First-principles data

When CsCO3 (R-3c) is calculated with DFT-r2SCAN, the conventional cell volume (hexagonal axes) is 707.7 Å³ and the number of formula units Z is 6.
When Sc4Pt2Zn3 (P-3m1) is calculated with DFT-r2SCAN, the conventional cell volume (9 atoms) is 162.5 Å³.
We ran r2SCAN+rVV10 on ScTi4P5 (R-3m) and found that its cell volume (hexagonal axes, Z = 3) is 479.7 Å³ and its volume per atom is 15.99 Å³.
When Nb6AlAu (Pm-3) is calculated with PET-MAD-S 1.6 (machine-learned potential), the volume of the conventional unit cell (Z = 1) is 141.4 Å³.